With r2SCAN, we obtain for rock-salt VC (Fm-3m) an E_f of -0.54 eV/atom. In the lab, VC (Fm-3m) shows a formation enthalpy of -105.1 kJ/mol (B1, 298 K).

With MACE-MPA-0 (machine-learned potential), we obtain for RuCuGaAl (F-43m) an E_f of -0.31 eV/atom.

With PBEsol, we obtain for Ca2Rh3In (R-3m) an E_f of -0.45 eV/atom.

With LDA, we obtain for AgBi2O3F (P21/m) (remark: doubtful: it includes the strain energy of another functional's geometry) an E_f of -1.35 eV/atom.

With r2SCAN, we obtain for MgHfZn2 (P3m1) an E_f of -0.19 eV/atom.

Calculations on ordered Ba0.5Sr0.5CdF4 (Cm) with SevenNet-l3i5 (machine-learned potential) yield an E_f of -3.05 eV/atom.

With r2SCAN, we obtain for Zr2Ti2W3N7 (R3m) an E_f of -1.02 eV/atom.

Calculations on Cu4InGa (C2/m) with r2SCAN yield an E_f of -0.01 eV/atom.

Calculations on FeCo2In2Ga2 (Fmmm) with PBEsol (remark: doubtful) yield an E_f of -0.01 eV/atom.

With r2SCAN, we obtain for La2MgGe (P4/mmm) an E_f of -0.51 eV/atom.

Calculations on Na3Pu2HfSe6 (C2/m) with r2SCAN+rVV10 yield an E_f of -1.66 eV/atom.

Calculations on Ti6MnGe (Pmna) with r2SCAN yield an E_f of -0.25 eV/atom.

With r2SCAN+rVV10, we obtain for RbTlTeCl6 (P-31c) an E_f of -1.22 eV/atom.

With r2SCAN+rVV10, we obtain for Tl3U3ZrS8 (R-3m) an E_f of -1.42 eV/atom.

With LDA, we obtain for NbWRu2Co2 (Imm2) (remark: doubtful: it includes the strain energy of another functional's geometry) an E_f of 0.05 eV/atom.

Calculations on SnZn3Se3Te (R3m) with r2SCAN yield an E_f of -0.57 eV/atom.

With r2SCAN+U+rVV10, we obtain for CsMnInBr4 (P2_1/m) an E_f of -1.33 eV/atom.

Calculations on RbAlCl4 (Pnma) with r2SCAN+rVV10 yield an E_f of -2.10 eV/atom.

With r2SCAN, we obtain for Pa3Tc2RhSn3 (P-6) an E_f of -0.48 eV/atom.

Calculations on Ti4GaCuZn6 (P2/m) (periodic 1/1 multilayer) with PBEsol yield an E_f of -0.24 eV/atom.

With r2SCAN+rVV10, we obtain for Sr2Hf3Zn7 (P-3m1) an E_f of -0.25 eV/atom.

With HSE06, we obtain for Ta2C (tantalum hemicarbide) (Fd-3m) (remark: doubtful: it includes the strain energy of another functional's geometry) an E_f of -0.58 eV/atom. Measurements on Ta2C (cph metal sublattice) find a formation enthalpy of -210 kJ/mol, or -0.72 eV/atom (298 K).

Calculations on TaSiAs (Pnma) with r2SCAN yield an E_f of -0.47 eV/atom.

With r2SCAN, we obtain for SnGe3Si10 (R3m) an E_f of 0.06 eV/atom.